Compound	Symmetry	Case	Functional	Remark	Result
InTaF6	R-3m	-	r²SCAN shifted to the HSE06 gap	-	refractive index at long wavelengths 1.66; electronic permittivity 2.75; refractive index at 589 nm 1.69; birefringence at long wavelengths 0.030; birefringence at 589 nm 0.034; Abbe number 31
WMnFeAl	F-43m	-	DFT (PBEsol)	-	volume 12.2 Å³/atom
Cu2TeI6	R-3	-	r²SCAN+rVV10	-	formation energy -0.41 eV/atom
YTiO3	Cc	for T = 300 K	r²SCAN+U	-	lattice thermal conductivity within one 100 nm grain (a) 3.0 W/(m K); lattice thermal conductivity within one 100 nm grain (b) 2.8 W/(m K); lattice thermal conductivity within one 100 nm grain (c) 4.1 W/(m K)
Ca4As2S	I-42d	for T = 300 K	r2SCAN meta-GGA	-	median free path (heat carriers) 7.7 nm; median speed (heat carriers) 2.4 km/s; median lifetime (heat carriers) 3.1 ps
Au2O(SeO3)2	Pba2	-	r²SCAN+SOC	The undoped crystal's own electrons and holes change the coefficient by 10 μV/K or more up to 10¹⁸ per cm³ at 900 K, and the second set's often at heavier doping and lower temperature too. Those values hang on the gap, and on giving electrons and holes the same relaxation time. r2SCAN usually makes a gap too narrow. HSE06 gives these bands a gap of 3.03 eV; The holes are so heavy that they may hop rather than move in bands, which the calculation assumes	undoped conductivity over relaxation time (a, 900 K) 0.00028 ×10¹⁸ per Ω m s; undoped conductivity over relaxation time (b, 900 K) 0.00057 ×10¹⁸ per Ω m s; undoped conductivity over relaxation time (c, 900 K) 0.00015 ×10¹⁸ per Ω m s
Sr2Mg2GeSi	P4mm	-	HSE06 hybrid DFT	-	calculated band gap 0.00 eV
BiFe2PaO8	I-4m2	-	r²SCAN+U	-	states at Fermi level with spin-orbit coupling 0.06 per eV per atom
LuCuS2	P3m1	for T = 600 K	r2SCAN meta-GGA	-	frequency below which heat is carried (50%) 36 cm-1; frequency below which heat is carried (90%) 73 cm-1
Ni2HfSn	P63/mmc	-	r2SCAN meta-GGA	-	quadrupole coupling size (Hf) 1070 MHz; highest NQR line (Hf) 229 MHz; field gradient Vzz (Sn) 18.6 ×10²¹ V/m²; field gradient's asymmetry (Sn) 0.00
La2RhZn5	Cmcm	-	r2SCAN meta-GGA	-	plasma frequency 3.06 eV; rms Fermi velocity 3.38 ×10⁵ m/s; resistivity times mean free path 19.6 ×10⁻¹⁶ Ω m²; lowest plasma frequency 2.29 eV; highest plasma frequency 3.60 eV; resistivity times mean free path along best axis 15.5 ×10⁻¹⁶ Ω m²
Sc5Si2Te	I4/mcm	-	r2SCAN meta-GGA	-	electrons per atom (filled shells, Te 5p) 4.5; band centre from the Fermi level (filled shells, Te 5p) -4.86 eV